DFT results

rhombohedral CeBaO3 | HSE06+D3 | total magnetic moment per formula unit 0.00 μB
monoclinic Mo2V2C3 [No. 12] | r2SCAN | total magnetic moment per formula unit 0.00 μB
beta-As2Te3 [R-3m] | vdW-DF-cx | total magnetic moment per formula unit 0.00 μB
hexagonal Fe4NbSc [No. 187] | PBE (remark: another spin order may be lower) | total magnetic moment per formula unit 5.81 μB
LaHf4TaO12 [Imm2] | PBE | total magnetic moment per formula unit 0.00 μB
cubic Al12Mg16Th [No. 217] | r2SCAN | total magnetic moment per formula unit 0.00 μB
trigonal GaGeAsO6 [No. 149] | r2SCAN+rVV10 | total magnetic moment per formula unit 0.00 μB
hexagonal Pt2Fe [No. 194] | HSEsol | total magnetic moment per formula unit 4.33 μB
MnFe2Ga [Fm-3m] | HSE06 (remark: not the ground state) | total magnetic moment per formula unit 10.29 μB
TaRh [P4/mmm] | r2SCAN | total magnetic moment per formula unit 0.00 μB
Ge2SiO6 [P42/mnm] | HSE06 | total magnetic moment per formula unit 0.00 μB
rhombohedral Nb4SrNa3O12 [No. 167] | r2SCAN | total magnetic moment per formula unit 0.00 μB
trigonal Pu2LaO6 [No. 164] | r2SCAN (remark: the magnetic order is undecided) | total magnetic moment per formula unit 7.00 μB
rhombohedral PdBeF6 [No. 148] | r2SCAN | total magnetic moment per formula unit 0.00 μB
half-Heusler ZnLiAs | HSE06 | total magnetic moment per formula unit 0.00 μB
Sr2Au [Pnnm] | r2SCAN | total magnetic moment per formula unit 0.00 μB